Q: What does DFT-r2SCAN give for Au8Sn (space group Immm)?
A: The absorption of a small sphere in water (400 to 700 nm) is 27 μm²/μm³ and the absorption of a small sphere in water (700 to 1350 nm) is 1.9 μm²/μm³.

Q: What does r2SCAN with HSE06 band edges give for the Sb(Te) defect in Ca3Zn3Te2O12 garnet (remark: further charges may be stable)?
A: The emission width at 300 K (electron capture at charge 0) is 0.62 eV.

Q: What does DFT-r2SCAN give for HfSiO4 with a largely disordered CaIr overlayer (remark: a learned potential made the glass)?
A: The work function of the parted electrode is 2.759 eV and the unrelaxed work of separation is 2.928 J/m².

Q: What does HSE06 with spin–orbit coupling give for hole-type charge carriers in ordered CaSe0.5S0.5 (space group P4/nmm, #129)?
A: The highest power factor over relaxation time (300 K) is 4.9 ×10¹⁰ W/(m K² s), the highest power factor over relaxation time (600 K) is 12 ×10¹⁰ W/(m K² s) and the highest power factor over relaxation time (900 K) is 21 ×10¹⁰ W/(m K² s).

Q: What does r2SCAN+rVV10 give for Ag1 Cd2 In1 S4 (space group I-42m, #121) (at 300 K)?
A: The cubic forces at classical thermal displacements percent of harmonic is 23, the four phonon percent of heat carrying phonons scattering is 39 and the tunnelling percent of conductivity is 6.

Q: What does DFT-r2SCAN give for Au9 Ni4 Zr11 (space group Cmmm, #65)?
A: The electrons per atom (filled shells, Zr 4d) is 3.1, the band centre from the Fermi level (filled shells, Zr 4d) is -2.38 eV, the electrons per atom (filled shells, Ni 3d) is 8.8, the band centre from the Fermi level (filled shells, Ni 3d) is -2.50 eV, the electrons per atom (filled shells, Au 5d) is 9.5 and the band centre from the Fermi level (filled shells, Au 5d) is -5.27 eV.

Q: What does DFT-r2SCAN give for Mn5 Mo1 V4 (space group P4/mmm, #123)?
A: The log moment slope with log volume is 2.15 and the hydrostatic bulk modulus is 95.8 GPa.

Q: What does r2SCAN+rVV10 give for Cu5PdCl12 (space group P-1)?
A: The hole mass (at 3° from [1−10]) is 20 m_e.